Simulation summary

* La-Y-Ru compound LaYRu₄ in No. 160: DFT (r2SCAN) energy above the convex hull 77 meV/atom, E_coh 5.70 eV per atom, D(E_F) 1.02 per eV per atom, unenhanced Sommerfeld coefficient γ 14.40 mJ/(mol K²), density ρ 9.52 g/cm³
* zinc chromium nitride Zn₂CrN₃ in No. 36, double counting: fixed, bands: pbesol, kelvin: 600: PBEsol+DMFT at 600 K with a fixed double counting magnetic-ion contribution to the states at the poorer edge of the DMFT gap (0 if there is no gap or a wide band sets it) 0.00 %, electronic heat capacity coefficient by DMFT 28.2 mJ/(mol K²)
* Ag₃SnSe₂S₂ in No. 5: r2SCAN+rVV10 energy above the convex hull 63 meV/atom, E_coh 3.27 eV per atom, D(E_F) 0.70 per eV per atom, unenhanced Sommerfeld coefficient γ 13.20 mJ/(mol K²), density ρ 5.52 g/cm³, formation energy E_f calculated with spin–orbit coupling (SOC) -0.204 eV per atom
* IrSiS in P21/c: DFT (r2SCAN) heat capacity at constant volume (50 K) 9.3 J/(mol K), heat capacity at constant volume (100 K) 27.3 J/(mol K), heat capacity at constant volume (200 K) 52.5 J/(mol K), heat capacity at constant volume (298 K) 63.0 J/(mol K), heat capacity at constant volume (600 K) 71.4 J/(mol K), heat capacity at constant volume (1000 K) 73.5 J/(mol K)
* La-Mg-Zn-Al compound La₄MgZn₂Al in No. 166: DFT (r2SCAN) energy above the convex hull 44 meV/atom, E_coh 3.27 eV per atom, D(E_F) 1.08 per eV per atom, unenhanced Sommerfeld coefficient γ 20.32 mJ/(mol K²), density ρ 5.46 g/cm³
* lead tin selenide Pb₂SnSe₃ in No. 164: PET-OMAD-S (machine-learned potential) standard entropy at 298.15 K 310.56 J/(mol K)
* Sr4Ca4Co5Fe3O24 in P1: r2SCAN+U energy above the convex hull 73 meV/atom, D(E_F) 0.10 per eV per atom, unenhanced Sommerfeld coefficient γ 9.6 mJ/(mol K²), density ρ 5.09 g/cm³
* melt-quenched amorphous (ZnO)₀.₅₇₁(In₂O₃)₀.₁₆₁(ZrO₂)₀.₁₈₆(Ga₂O₃)₀.₀₈₁: r2SCAN+rVV10 (remark: a learned potential made the glass) vibrational entropy (300 K) 2.66 k_B per atom, zero-point energy 61.3 meV/atom
* Y-Ir-Cu compound Y₂IrCu in No. 225: DFT (r2SCAN) energy above the convex hull 31 meV/atom, E_coh 5.42 eV per atom, D(E_F) 0.57 per eV per atom, unenhanced Sommerfeld coefficient γ 5.40 mJ/(mol K²), density ρ 8.89 g/cm³, formation energy E_f calculated with spin–orbit coupling (SOC) -0.596 eV per atom
* Hf₃NiRh₂Ga₂Al in No. 38: DFT (r2SCAN) energy above the convex hull 22 meV/atom, E_coh 5.70 eV per atom, D(E_F) 0.53 per eV per atom, unenhanced Sommerfeld coefficient γ 11.34 mJ/(mol K²), density ρ 11.02 g/cm³, formation energy E_f calculated with spin–orbit coupling (SOC) -0.824 eV per atom
* La-Au-In compound La₅AuIn₄ in No. 123: DFT (r2SCAN) energy above the convex hull 34 meV/atom, E_coh 3.94 eV per atom, D(E_F) 0.73 per eV per atom, unenhanced Sommerfeld coefficient γ 17.3 mJ/(mol K²), density ρ 7.46 g/cm³, formation energy E_f calculated with spin–orbit coupling (SOC) -0.681 eV per atom
* iron iridium germanide Fe₂IrGe in No. 216: DFT (r2SCAN) energy above the convex hull 63 meV/atom, E_coh 5.23 eV per atom, D(E_F) 0.54 per eV per atom, unenhanced Sommerfeld coefficient γ 5.12 mJ/(mol K²), density ρ 12.09 g/cm³, formation energy E_f calculated with spin–orbit coupling (SOC) -0.135 eV per atom
* Mg-V-Rh-Ga compound MgVRh₄Ga₂ in No. 123: PBEsol+DMFT Sommerfeld constant 25.312 mJ/(mol K²)
* cesium mercury palladium chloride Cs₂HgPdCl₆ in No. 139: r2SCAN+rVV10 heat capacity at constant volume (50 K) 131 J/(mol K), heat capacity at constant volume (100 K) 188 J/(mol K), heat capacity at constant volume (200 K) 227 J/(mol K), heat capacity at constant volume (298 K) 238 J/(mol K), heat capacity at constant volume (600 K) 247 J/(mol K), heat capacity at constant volume (1000 K) 248 J/(mol K)
* Y₄SnSbN in No. 63: r2SCAN+rVV10 energy above the convex hull 82 meV/atom, E_coh 5.32 eV per atom, D(E_F) 0.43 per eV per atom, unenhanced Sommerfeld coefficient γ 7.14 mJ/(mol K²), density ρ 5.88 g/cm³, formation energy E_f calculated with spin–orbit coupling (SOC) -1.255 eV per atom
* Cs2K(CO3)2 in C2/m: DFT (r2SCAN) energy above the convex hull 17 meV/atom, E_coh 4.87 eV per atom, D(E_F) 0.80 per eV per atom, unenhanced Sommerfeld coefficient γ 20.8 mJ/(mol K²), density ρ 3.53 g/cm³
* IrCoGe2 in P4/mmm, (110) surface, 8.2 Å film: PBEsol+DMFT Sommerfeld constant 8.228 mJ/(mol K²)
* Ag₈In₈OTe₇Se₈ in No. 5: r2SCAN, harmonic, at constant volume harmonic phonon specific heat C_ph at 298 K using the r2SCAN functional 771 J/(mol K)
* Hf₃NiIr₂Ga₂Al in No. 38: DFT (r2SCAN) energy above the convex hull 4 meV/atom, E_coh 6.13 eV per atom, D(E_F) 0.21 per eV per atom, unenhanced Sommerfeld coefficient γ 4.50 mJ/(mol K²), density ρ 12.97 g/cm³, formation energy E_f calculated with spin–orbit coupling (SOC) -0.882 eV per atom
* Mg-Pd-Bi compound Mg₄Pd₅Bi in No. 123: DFT (r2SCAN) energy above the convex hull 35 meV/atom, E_coh 3.56 eV per atom, D(E_F) 0.36 per eV per atom, unenhanced Sommerfeld coefficient γ 8.4 mJ/(mol K²), density ρ 8.28 g/cm³, formation energy E_f calculated with spin–orbit coupling (SOC) -0.581 eV per atom
* thallium americium iodide TlAm₂I₆ in No. 162: r2SCAN+rVV10 energy above the convex hull 18 meV/atom, E_coh 3.14 eV per atom, D(E_F) 0.60 per eV per atom, unenhanced Sommerfeld coefficient γ 12.69 mJ/(mol K²), density ρ 5.88 g/cm³, formation energy E_f calculated with spin–orbit coupling (SOC) -1.290 eV per atom
* rhodium zinc silicide Rh₃Zn₂Si in No. 65: DFT (r2SCAN) energy above the convex hull 0.0 meV/atom, E_coh 4.68 eV per atom, D(E_F) 0.22 per eV per atom, unenhanced Sommerfeld coefficient γ 3.18 mJ/(mol K²), density ρ 9.98 g/cm³
* Ca₂Ti₂As₂OCl₂ in No. 139, +1.5% biaxial strain in the (001) plane, other dimensions held: PBEsol+DMFT Sommerfeld constant 16.794 mJ/(mol K²)
* Gd-Ni-Ru compound Gd₂NiRu₃ in No. 166: DFT (r2SCAN) energy above the convex hull 0.0 meV/atom, E_coh 5.56 eV per atom, D(E_F) 0.74 per eV per atom, unenhanced Sommerfeld coefficient γ 10.38 mJ/(mol K²), density ρ 10.89 g/cm³
* CdAsP in No. 24: DFT (r2SCAN) heat capacity at constant volume (50 K) 25.2 J/(mol K), heat capacity at constant volume (100 K) 45.0 J/(mol K), heat capacity at constant volume (200 K) 62.7 J/(mol K), heat capacity at constant volume (298 K) 68.7 J/(mol K), heat capacity at constant volume (600 K) 73.2 J/(mol K), heat capacity at constant volume (1000 K) 74.1 J/(mol K)
* ytterbium carbide YbC₂ in No. 139: DFT (r2SCAN) energy above the convex hull 3 meV/atom, E_coh 6.04 eV per atom, D(E_F) 1.06 per eV per atom, unenhanced Sommerfeld coefficient γ 7.47 mJ/(mol K²), density ρ 7.81 g/cm³, formation energy E_f calculated with spin–orbit coupling (SOC) -0.310 eV per atom [observed: density = 8.1 g/cm³, formation enthalpy = -17.9 kcal/mol (298.15 K)]
* AgIn₂ (In → Ga substitution at 5 of 16 In sites): DFT (r2SCAN) volume change on formation from the elements -3.43 %, formation enthalpy 0.0127 eV/atom, formation energy relative to competing phases 0.050 eV/atom
* ordered Ga₀.₈₇₅Al₀.₁₂₅As in No. 216: DFT (r2SCAN) V(300 K) 22.93 Å3/atom, mass density at room temperature 5.04 g/cm³, static bulk modulus B_0 73 GPa, incompressibility at 0 K 72 GPa, incompressibility at room temperature 71 GPa, constant-pressure heat capacity at room temperature 46.4 J/(mol K)
* neodymium nickel phosphide NdNi₂P₂ in No. 139, (100) surface plane, 3.9 Å film: PBEsol+DMFT Sommerfeld constant 6.940 mJ/(mol K²)
* TiV2S6 in C2/m: r2SCAN+rVV10 energy above the convex hull 38 meV/atom, E_coh 4.87 eV per atom, D(E_F) 0.24 per eV per atom, unenhanced Sommerfeld coefficient γ 5.13 mJ/(mol K²), density ρ 3.38 g/cm³
* V3Mn6AlSi2 in Immm, double counting: fixed, bands: pbesol, kelvin: 600: PBEsol+DMFT at 600 K with a fixed double counting magnetic-ion contribution to the states at the poorer edge of the DMFT gap (0 if there is no gap or a wide band sets it) 0.00 %, electronic heat capacity coefficient by DMFT 66 mJ/(mol K²)
* strontium ruthenium oxide Sr₄Ru₄O₁₁ in No. 1: DFT (r2SCAN) heat capacity at constant volume (50 K) 74 J/(mol K), heat capacity at constant volume (100 K) 190 J/(mol K), heat capacity at constant volume (200 K) 331 J/(mol K), heat capacity at constant volume (298 K) 391 J/(mol K), heat capacity at constant volume (600 K) 450 J/(mol K), heat capacity at constant volume (1000 K) 466 J/(mol K)